| crystal | space group | method | rms displacement along one axis at 298 K (Ba) [Å] | rms displacement along one axis at 298 K (Mg) [Å] | rms displacement along one axis at 298 K (Si) [Å] | rms displacement along one axis at 298 K (O) [Å] |
|---|---|---|---|---|---|---|
| Ba3MgSi2O8 | P-3 | r²SCAN | 0.092 | 0.079 | 0.068 | 0.112 |